r2SCAN+rVV10 gives Na6SnI8 (Fm-3m) a splitting of the top two valence bands of 0.96 eV.